Computed values

Compound, Symmetry, Functional, Result
Ba2ZnTeO6, R-3m, PET-MAD-S 1.6 (machine-learned potential), unit cell volume (hexagonal axes) 848.5 Å³; number of formula units Z 6
LaAuAlSi2, I4mm, SCAN+rVV10, unit cell volume (Z = 2) 193.3 Å³
Fr5HF4, "I4/m, no. 87", r2SCAN meta-GGA, unit cell volume (Z = 2) 600.0 Å³
Ag3Bi2SbS6, "P-3m1, no. 164", RPBE+D3, unit cell volume (12 atoms) 266.2 Å³; volume per atom 22.19 Å³